1. Ni9 O10 Zn1 (No. 2): r²SCAN+U cell volume V (20 atoms) 184.2 Å³, volume per atom 9.210 Å³
2. C10H22MgN4O16P4 (No. 2): rVV10 cell volume V (57 atoms) 526.9 Å³
3. Ag1 Cu1 O2 (No. 47): MACE-MPA-0 (machine-learned potential) cell volume V 53.13 Å³, number of atoms in the cell 4
4. Au2 Cu1 In1 Sn2 (No. 71): DFT-r2SCAN (remark: doubtful: it relaxed to a cell whose proportions differ from the given one's by over 8%) cell volume V (Z = 2) 245.5 Å³
5. CuAu-ordered copper aluminum sulfide: DFT-r2SCAN cell volume V (4 atoms) 73.12 Å³, volume per atom 18.28 Å³
6. C1 Sn2 (No. 225): DFT-PBEsol cell volume V 245.1 Å³, number of formula units Z 4
7. karrooite (MgTi2O5) (Cmcm): DFT-HSE06 cell volume V 360.6 Å³, number of atoms in the cell 32, volume per atom 11.27 Å³
8. Ag1 Au3 Pd6 Sn2 (No. 8): PET-MAD-S 1.6 (machine-learned potential) cell volume V 400.4 Å³, number of formula units Z 2
9. LaPt5Al2 (I4/mmm): DFT-PBEsol cell volume V (16 atoms) 260.4 Å³
10. Al2 In1 Mg2 Rh1 (No. 12): PET-MAD-S 1.6 (machine-learned potential) cell volume V 216.8 Å³, number of atoms in the cell 12
11. TaMnPd6 (P4/mmm): rVV10 cell volume V (Z = 1) 125.2 Å³
12. sodium hexafluoroantimonate(V) (NaSbF6) (No. 225): DFT-PBEsol cell volume V (32 atoms) 587.4 Å³
13. Sn5PbSi4Ge2 (P1): DFT-HSE06 cell volume V 333.9 Å³, number of atoms in the cell 12
14. hafnium mononitride (HfN) (No. 166): DFT-r2SCAN cell volume V (hexagonal axes, Z = 15) 348.6 Å³, volume per atom 11.62 Å³
15. B1 Sb1 Te1 (No. 166): DFT (LDA) cell volume V (hexagonal axes, 18 atoms) 364.5 Å³
16. Bi1 O14 P4 Ta1 (No. 14): DFT-r2SCAN cell volume V 614.4 Å³, number of atoms in the cell 40
17. Mn8Co4SiGe3 (P-43m): PET-OMat-S (machine-learned potential) cell volume V 186.1 Å³, number of formula units Z 1
18. Cr2 Mn2 Ta1 V7 (No. 107): DFT-PBEsol cell volume V (24 atoms) 302.1 Å³
19. ordered CsHg0.5Zn0.5F3 (No. 123): r²SCAN+rVV10 cell volume V (10 atoms) 166.9 Å³
20. I2 O1 Sn2 (No. 72): r²SCAN+rVV10 cell volume V 644.4 Å³, number of formula units Z 4
21. C1 Si2 Th5 (No. 15): DFT-r2SCAN cell volume V 814.1 Å³, number of atoms in the cell 32
22. RbCoF4 (Cmcm): r²SCAN+U cell volume V 390.0 Å³, number of atoms in the cell 24, volume per atom 16.25 Å³
23. C2 Sb1 Sn1 Zr4 (No. 187): DFT-PBEsol cell volume V 140.3 Å³, number of atoms in the cell 8
24. Ba1 In1 Rh2 (No. 166): SevenNet-l3i5 (machine-learned potential) cell volume V (hexagonal axes) 314.1 Å³, number of atoms in the cell 12
25. ordered Ga0.25Sc0.75N (No. 12): DFT-PBEsol cell volume V (16 atoms) 172.9 Å³
26. Al2 Ni1 Sc1 (No. 63): DFT-PBEsol cell volume V (16 atoms) 249.1 Å³, volume per atom 15.57 Å³
27. bct elemental silicon (No. 139): PW91 cell volume V (8 atoms) 172.7 Å³
28. L12 ZrRh3: DFT-PBE cell volume V 61.88 Å³, number of atoms in the cell 4
29. Cu1 Pd6 Sc5 (No. 71): DFT-r2SCAN cell volume V (Z = 2) 409.0 Å³, volume per atom 17.04 Å³
30. Cu1 Gd3 O6 (No. 2): DFT-r2SCAN cell volume V 133.6 Å³, number of atoms in the cell 10
31. La3 Pt4 Y1 (No. 2): DFT-r2SCAN cell volume V 391.5 Å³, number of formula units Z 2
32. Cs1 I6 La1 Rb2 (No. 146): DFT (LDA) cell volume V (hexagonal axes, 30 atoms) 1492 Å³